Computed values

compound, space group, system, functional, result
FeMoO4Cl, #129, -, HSE, computed E_gap 3.4 eV
ZnMoN2, #186, -, r²SCAN, magnitude of CQ(Mo) 2.14 MHz; highest nuclear quadrupole resonance frequency of molybdenum 0.641 MHz
Li2MnSiO4, #31, at 300 K, r2SCAN+U, κ_lat (a axis) 14 W/m-K; LTC along the b-axis 6.8 W/m-K; κL along c 11 W/m-K
FeAuO, #8, -, r²SCAN, atomic volume 14 Å^3/atom
tetragonal BaTiO3, -, electrons as charge carriers, HSE06+SOC, "Seebeck coefficient (1e+18 cm⁻³ doping, 900 K) -666 μV K⁻¹; Seebeck coefficient (1e+19 cm⁻³ doping, 900 K) -468 μV K⁻¹; Seebeck coefficient (1e+20 cm⁻³ doping, 900 K) -273 μV K⁻¹; Seebeck coefficient (1e+21 cm⁻³ doping, 900 K) -101 μV K⁻¹"
GeTe(100) (Fm-3m)/SnSe(010) (Cmcm) junction, -, -, r2SCAN+rVV10, interfacial work of separation 0.49 J m⁻²; minimum interfacial distance 3.22 angstrom; dipole-induced potential shift at the interface 0.36 eV
YPd4Au5, C2/m, -, r²SCAN, unscreened Drude plasma energy 4.40 eV; lowest bare plasma energy over all polarisations 3.75 eV; LSPR quality factor −ε′/ε″ (λ = 633 nm) 0.22; solar-weighted absorptance of an optically thick sample 39 %; daylight transmittance of a 10 nm film 26 %; bandwidth of hyperbolic dispersion 0.00 eV
InSiTe3, #162, -, HSE06+SOC, undoped conductivity σ along lattice vector a divided by scattering time τ at 600 K 0.0025 ×10¹⁸ per Ω m s; undoped conductivity σ along lattice vector a divided by scattering time τ at 900 K 0.067 ×10¹⁸ per Ω m s; relaxation-time-normalized electrical conductivity of the undoped crystal parallel to the c axis at 600 K 0.0018 ×10¹⁸ per Ω m s; relaxation-time-normalized electrical conductivity of the undoped crystal parallel to the c axis at 900 K 0.056 ×10¹⁸ per Ω m s